ScW4B (P4/nmm) by r2SCAN => E_form 0.04 eV/atom
Pb4CdSTe4 (R-3m) by PBEsol (remark: doubtful) => ⟨ε_∞⟩ 25.69, directionally averaged long-wavelength refractive index 5.069
Ba2PtH6 (Cmce), electrons by r2SCAN + SOC => S at carrier concentration 1e+18 cm⁻³ and T = 300 K -533 μV/K, S at carrier concentration 1e+19 cm⁻³ and T = 300 K -338 μV/K, S at carrier concentration 1e+20 cm⁻³ and T = 300 K -160 μV/K, S at carrier concentration 1e+21 cm⁻³ and T = 300 K -55 μV/K
HfTiRu3 (P4mm) by r2SCAN => density of states within about 0.2 eV of the Fermi energy 1.039 states/eV per atom
Ba2SrCaSe4 (P2/m) by DD-r2SCANH => computed band gap 3.49 eV
MoTeSe (Cm) by LDA (remark: doubtful) => electron band mass 0.57 m_e
ScNbRu2 (F-43m) by r2SCAN => maximum atomic magnetic moment μ_max 0.86 μB, magnetization 0.18 T, absolute value of the spin polarization at E_F 34 %, E(lowest non-FM order) − E(FM) 32 meV per magnetic atom
orthorhombic LaBO₃ by r2SCAN => electron Fröhlich coupling constant 10.1, hole polaron coupling constant (Froehlich alpha) 5.46, mean polar LO phonon energy 57 meV